Formula & Space group & Method & Result \\
\hline
HfSe & P$\bar{6}$m2, hexagonal & r2SCAN meta-GGA & unit cell volume 38.46 Å³; number of atoms in the cell 2 \\
KWB$_3$O$_8$ & P1, triclinic & r2SCAN meta-GGA & unit cell volume (Z = 1) 176.0 Å³ \\
Sr2SnNbO6 & P4/mmm & DFT (PBEsol) & unit cell volume 133.8 Å³; number of atoms in the cell 10 \\
TaSi$_2$ & I4/mmm, tetragonal & PET-OMAD-S (machine-learned potential) & unit cell volume (6 atoms) 86.46 Å³ \\
CdPt & P4/mmm & DFT (PBEsol) & unit cell volume 33.26 Å³; number of formula units Z 1 \\
TiMoCo & P3m1 & DFT (PBEsol) & unit cell volume 41.64 Å³; number of formula units Z 1 \\
WMo$_2$Te$_2$Se$_4$ & P3m1, trigonal & r2SCAN+rVV10 & unit cell volume (Z = 1) 206.0 Å³ \\
Ba$_2$Sr$_2$HfZr$_3$O$_{12}$ & P$\bar{1}$, triclinic & DFT (PBE) & unit cell volume 291.5 Å³; number of formula units Z 1 \\